[DFT-r2SCAN] Y3In3ZrTe8 (#166): volume of the unit cell (hexagonal axes) = 1571 Å³, number of formula units Z = 3
[MACE-MPA-0 (machine-learned potential)] AlH3 (aluminum hydride) (#167): unit cell volume (hexagonal axes) = 214.6 Å³, number of formula units Z = 6
[PET-OMat-S (machine-learned potential)] Zn2NiCu (#123): cell volume = 49.96 Å³, number of formula units Z = 1, volume per atom = 12.49 Å³
[HSE12+SOC] CaSnS3 (Cmcm): unit cell volume (20 atoms) = 429.2 Å³
[r2SCAN+rVV10] Tl2LaAcS4 (P2/m): unit cell volume = 238.6 Å³, number of formula units Z = 1
[DFT-PBE] MgPt4Al4 (#139): conventional cell volume (18 atoms) = 274.5 Å³
[r2SCAN+rVV10] Ge3Se4 (P3): unit cell volume = 1118 Å³, number of atoms in the cell = 42
[DFT-r2SCAN] YCo2Sn (Fm-3m): unit cell volume (16 atoms) = 265.5 Å³, volume per atom = 16.60 Å³
[DFT-r2SCAN] MgAgAsO4 (#63): unit cell volume = 337.4 Å³, number of atoms in the cell = 28
[DFT-r2SCAN] tetragonal PbTiO3 (P4mm): cell volume (5 atoms) = 64.37 Å³
[DFT-PBE] In3AlGa2Sb6 (P31m): cell volume V = 399.0 Å³, number of atoms in the cell = 12, volume per atom = 33.25 Å³
[DFT-PBE] Pt3Ni4 (#12): cell volume (14 atoms) = 184.5 Å³, volume per atom = 13.18 Å³